{"formula": "Ba3SiO5", "sg": "P-43m", "xc": "r2SCAN", "remark": "signs depend on the cell's orientation", "lattice contribution to the linear electro-optic coefficient r41 [pm/V]": -2.55}
{"formula": "Ge3Te2Se", "sg": "P3m1, trigonal", "xc": "r²SCAN and r²SCAN+rVV10", "remark": "signs depend on the cell's orientation", "lattice contribution to the linear electro-optic coefficient r51 [pm/V]": 24.6, "lattice contribution to the linear electro-optic coefficient r22 [pm/V]": -9.40, "lattice contribution to the linear electro-optic coefficient r13 [pm/V]": 2.78, "lattice contribution to the linear electro-optic coefficient r33 [pm/V]": 5.92}
{"formula": "GaAl2N3", "sg": "Cc, monoclinic", "xc": "r2SCAN", "remark": "signs depend on the cell's orientation", "lattice contribution to the linear electro-optic coefficient r33 [pm/V]": -0.83, "lattice contribution to the linear electro-optic coefficient r11 [pm/V]": 0.63, "lattice contribution to the linear electro-optic coefficient r62 [pm/V]": -0.61, "lattice contribution to the linear electro-optic coefficient r21 [pm/V]": -0.61, "lattice contribution to the linear electro-optic coefficient r13 [pm/V]": 0.45, "lattice contribution to the linear electro-optic coefficient r23 [pm/V]": 0.44}
{"formula": "Cu2ZnSiTeS3", "sg": "Cm, monoclinic", "xc": "r2SCAN", "remark": "signs depend on the cell's orientation", "lattice contribution to the linear electro-optic coefficient r51 [pm/V]": -0.61, "lattice contribution to the linear electro-optic coefficient r13 [pm/V]": -0.13, "lattice contribution to the linear electro-optic coefficient r53 [pm/V]": -0.29, "lattice contribution to the linear electro-optic coefficient r33 [pm/V]": 0.04, "lattice contribution to the linear electro-optic coefficient r31 [pm/V]": -0.22, "lattice contribution to the linear electro-optic coefficient r11 [pm/V]": -0.34}